Simulation summary

Crystal  Space group  System  Method  Remark  Result
intermetallic ScPdIn2  -  thin film exposing the (001) face, ≈11-Å-thick layer with the outermost In substituted by Sn, indices in the ordered crystal's lattice basis  BEEF-vdW  -  N(E) within ~0.2 eV of EF 0.832 states/eV per atom
LaAg2Al2  I4/mmm  +2% uniaxial strain along [110]  r2SCAN+D3(BJ)+SOC  -  N(E) within ~0.2 eV of EF 0.532 states/eV per atom; energy difference ΔE with respect to the unstrained lattice 1.775 meV atom⁻¹; uniaxial stress σ (positive in tension) 1.358 GPa
intermetallic Ta5Al  Cmmm  -  optB88-vdW  -  N(E) within ~0.2 eV of EF 0.930 states/eV per atom
intermetallic Hf2ZrAl6  P6/mmm  -  MS0  -  N(E) within ~0.2 eV of EF 0.447 states/eV per atom
HfO (hafnium oxide)  I4_1md  -  DFT-r2SCAN  -  N(E) within ~0.2 eV of EF 0.147 states/eV per atom; average Fermi velocity 1.842 10⁵ m/s
A15 Nb3Te  -  -  HSEsol  -  N(E) within ~0.2 eV of EF 0.440 states/eV per atom
intermetallic Ta3Au  P4/mmm  -  DFT-r2SCAN  -  N(E) within ~0.2 eV of EF 0.862 states/eV per atom; average Fermi velocity 3.928 10⁵ m/s; arithmetic mean of the Voigt and Reuss shear moduli 60.87 GPa; VRH-averaged elastic modulus E 166.3 GPa; C11 267.8 GPa; C12 198.8 GPa
intermetallic VRh  Cmmm  (001)-plane biaxial strain: -2%  DFT-r2SCAN  -  N(E) within ~0.2 eV of EF 0.541 states/eV per atom; average Fermi velocity 3.110 10⁵ m/s; energy difference ΔE with respect to the unstrained lattice 17.16 meV atom⁻¹; avg. in-plane stress (+ = tension) -10.28 GPa
intermetallic TaAu2Cu  P4/mmm  -  DFT-r2SCAN  -  N(E) within ~0.2 eV of EF 0.478 states/eV per atom; average Fermi velocity 6.744 10⁵ m/s
SrMoSe3 (strontium molybdenum selenide)  Pm-3m  -  DFT-HSE06  -  N(E) within ~0.2 eV of EF 0.550 states/eV per atom
intermetallic TaIrCoZn  F-43m  -  BLYP  -  N(E) within ~0.2 eV of EF 0.500 states/eV per atom; average Fermi velocity 3.060 10⁵ m/s; spin polarisation of the electronic states near the Fermi level 29.75 %; maximum local spin moment 0.860 Bohr magnetons
Ba2PtCuN (barium platinum copper nitride)  P4/mmm  -  DFT-PBEsol  -  N(E) within ~0.2 eV of EF 0.394 states/eV per atom; arithmetic mean of the Voigt and Reuss shear moduli 30.75 GPa; VRH-averaged elastic modulus E 79.49 GPa; C11 96.86 GPa; C12 22.83 GPa; C13 33.29 GPa
BaTaO3  Pm-3m  -  DFT (LDA)  -  N(E) within ~0.2 eV of EF 0.224 states/eV per atom; arithmetic mean of the Voigt and Reuss shear moduli 106.0 GPa; VRH-averaged elastic modulus E 272.5 GPa; C11 419.5 GPa; C12 108.6 GPa; C44 81.63 GPa
intermetallic ZrRuCoAl  F-43m  -  DFT-r2SCAN  -  N(E) within ~0.2 eV of EF 0.079 states/eV per atom; arithmetic mean of the Voigt and Reuss shear moduli 107.9 GPa; VRH-averaged elastic modulus E 273.0 GPa; C11 333.9 GPa; C12 131.1 GPa; C13 116.4 GPa
tetragonal TaRu  -  under uniaxial strain of +0.75% in the [001] direction  DFT-PBEsol  -  N(E) within ~0.2 eV of EF 0.996 states/eV per atom; average Fermi velocity 4.989 10⁵ m/s; energy difference ΔE with respect to the unstrained lattice 0.393 meV atom⁻¹; uniaxial stress σ (positive in tension) 1.676 GPa
intermetallic HfTiNbCu  P4mm  with the lattice vectors of HfTiNbAu  DFT-HSE06  -  N(E) within ~0.2 eV of EF 0.904 states/eV per atom; average Fermi velocity 4.008 10⁵ m/s
intermetallic BaLa2Co  P-3m1  -  r2SCAN+rVV10  -  N(E) within ~0.2 eV of EF 1.009 states/eV per atom; average Fermi velocity 2.634 10⁵ m/s
intermetallic Mg2ScPb  P4/mmm  with the lattice vectors of Mg2ScSn  DFT-PBEsol  -  N(E) within ~0.2 eV of EF 0.390 states/eV per atom; average Fermi velocity 6.137 10⁵ m/s
intermetallic TaCu  Pnma  -  DFT (LDA)  -  N(E) within ~0.2 eV of EF 0.735 states/eV per atom
intermetallic PtAg3  -  thin film exposing the (010) face, film thickness ~8 Å, {110}-oriented with respect to the parent cubic axes  DFT (LDA)  doubtful  N(E) within ~0.2 eV of EF 0.292 states/eV per atom
Sr3In2SnGe  Imm2  -  DFT-r2SCAN  -  N(E) within ~0.2 eV of EF 0.276 states/eV per atom
CaIrO3 (calcium iridium oxide)  P6_322  -  DFT (LDA)  -  N(E) within ~0.2 eV of EF 0.536 states/eV per atom
Hf2GaC (hafnium gallium carbide)  R-3m  (11-20) face, film thickness 4.9 Å  rev-vdW-DF2  -  N(E) within ~0.2 eV of EF 0.712 states/eV per atom
AlNi  C2/m  -  DFT-r2SCAN  -  N(E) within ~0.2 eV of EF 0.375 states/eV per atom
intermetallic PtAg5  P4/mmm  -  rSCAN  -  N(E) within ~0.2 eV of EF 0.310 states/eV per atom
intermetallic PdAu2Zn  I-4m2  -  r2SCAN+rVV10  -  N(E) within ~0.2 eV of EF 0.235 states/eV per atom; average Fermi velocity 11.40 10⁵ m/s
intermetallic CaY2Pt3  P4/mmm  -  SCAN  -  N(E) within ~0.2 eV of EF 0.451 states/eV per atom
intermetallic PdNiSn4  P4/mmm  -  DFT-HSE06  -  N(E) within ~0.2 eV of EF 0.303 states/eV per atom
intermetallic Ba3Mg4La  P4/mmm  -  DFT (LDA)  -  N(E) within ~0.2 eV of EF 0.907 states/eV per atom
Ca2Co3As4  P4mm  -  mBEEF  -  N(E) within ~0.2 eV of EF 0.442 states/eV per atom; spin polarisation of the electronic states near the Fermi level 1.09 %; maximum local spin moment 0.667 Bohr magnetons
intermetallic Sc4Ir2Mg  R-3m  with the lattice vectors of Sc4Ir2Zn  DFT-PBEsol  -  N(E) within ~0.2 eV of EF 0.822 states/eV per atom
intermetallic Co3Ni3Cu  Cm  -  DFT-HSE06  -  N(E) within ~0.2 eV of EF 0.211 states/eV per atom; spin polarisation of the electronic states near the Fermi level -0.10 %; maximum local spin moment 2.153 Bohr magnetons